1. ZrSnS4 [C2/m, No. 12], two-dimensional crystal, number of layers: 2: HISS calculated direct band gap 2.677 eV, hole eff. mass (directional harmonic avg.) 0.363 mₑ
2. Pa2CrSi2 [C2/m, No. 12]: DFT-r2SCAN largest local moment 2.75 μB, saturation magnetisation μ_0M_s 0.00 T, abs(P(E_F)) 0.00 %, min(E_non-FM) − E_FM -105 meV per magnetic atom
3. TiV2Tc2Co [P42/mmc]: DFT-r2SCAN density 8.23 g/cm³, E_hull (compound itself excluded from the hull) 230 meV/atom, cohesive energy 5.42 eV atom⁻¹, electronic DOS g(E_F) 0.73 per eV per atom
4. BaMg4Ge3 [P4/mmm, No. 123]: DFT-r2SCAN linear strain along a (%) per 1% increase in volume 0.32, % change in c per 1% change in cell volume 0.36
5. Sc3ZrN3 [C2/m], spin-orbit: if heavy: anisotropic Eliashberg theory in r²SCAN superconducting transition temperature from anisotropic Eliashberg theory in r2SCAN, including any correction for spin-orbit coupling 2.2 K
6. La2IrAu [P2_1/m, No. 11]: DFT-r2SCAN N(E_F) 0.69 per eV per atom
7. Ca2GaSn [P2_1/m, No. 11]: DFT-r2SCAN N(E_F) 0.36 per eV per atom
8. AgC2N3 [Pnma, No. 62], uniaxial strain ε = -2% along [001]: DFT-PBEsol (remark: doubtful: the cell isn't fully relaxed) minimum optical phonon frequency ω_min at the Γ point (imaginary modes negative) -31.23 1/cm, average high-frequency dielectric constant 3.687, static refractive index n(0) averaged over directions 1.920
9. Ge(SeO3)2 [P21/c]: DFT-r2SCAN elastic constant C44 59.5 GPa, elastic constant C55 42.7 GPa, elastic constant C66 24.0 GPa, elastic constant C15 7.4 GPa, elastic constant C25 3.2 GPa, elastic constant C35 3.5 GPa
10. CsAlTiO4 [Pna21]: r²SCAN+rVV10 enthalpy of formation -3.10 eV atom⁻¹
11. a-(HfO2)0.6(MgO)0.23(TiO2)0.12(SiO2)0.05: r²SCAN+rVV10 (remark: a learned potential made the glass) optical dielectric constant 4.12, static dielectric constant ε_0 18.5
12. ZrSiS [P4/nmm]: HSE06+D3 enthalpy of formation -1.50 eV atom⁻¹